At the r²SCAN+rVV10 level, HgPtS2 in P21/c shows a density of 9.28 g/cm³ and a cohesive energy of 3.62 eV/atom.
According to DFT (r2SCAN), NpCuPO in P4/nmm, #129 has a density of 9.73 g/cm³, an energy above competing phases of -31 meV/atom, a cohesive energy of 5.52 eV/atom and a states at Fermi level of 0.07 per eV per atom.
According to r²SCAN+rVV10, CsAs3O6 in P-3m1, #164 has a density of 4.11 g/cm³ and a cohesive energy of 4.11 eV/atom.
At the DFT (r2SCAN) level, SrGe2N2 in P-3m1, #164 shows a density of 5.17 g/cm³ and a cohesive energy of 3.95 eV/atom.
According to DFT-PBE, LiGaGe in P6_3mc, #186 has a density of 4.67 g/cm³, an energy above competing phases of 9 meV/atom, a cohesive energy of 2.93 eV/atom and a states at Fermi level of 0.08 per eV per atom. Experiment gives LiGaGe (P63mc) a density of 4.84 g/cm³ (hexagonal, from lattice constants).
At the r²SCAN+U level, Fe2O3 in Imma shows a density of 4.82 g/cm³ and an energy above competing phases of 37 meV/atom. In experiments on Fe2O3 (hematite, R-3c), the density is 5.1 g/cm³ (natural mineral).
According to DFT-PBEsol, GaAl2PN2 in P3m1 has a density of 3.713 g/cm³, a mean distance to the nearest neighbour of 1.991 Å, a lattice constant a of 3.335 Å, a lattice constant c of 8.478 Å and a mean distance from the N site to its 4 nearest neighbours of 1.988 Å.
According to DFT (r2SCAN), CsAuI2Cl in I4/mmm, #139 has a density of 5.29 g/cm³, an energy above competing phases of 4 meV/atom and a cohesive energy of 2.56 eV/atom.
According to DFT (r2SCAN), PrNi4Sn2 in I4/mcm, #140 has a density of 8.79 g/cm³, an energy above competing phases of 8 meV/atom and a states at Fermi level of 0.59 per eV per atom.
According to DFT (r2SCAN), CaMgSi in Pnma has a density of 2.25 g/cm³, an energy above competing phases of -80 meV/atom and a cohesive energy of 3.33 eV/atom.
At the DFT (r2SCAN) level, lanthanum tantalum oxynitride in Cc, #9 shows a density of 9.09 g/cm³ and a cohesive energy of 7.11 eV/atom.
According to DFT (r2SCAN), nickel diphosphide in Pnnm, #58 has a density of 4.87 g/cm³, a cohesive energy of 4.24 eV/atom and a states at Fermi level of 0.187 per eV per atom. In experiments on NiP2 (C2/c), the density is 4.576 g/cm³ (x-ray).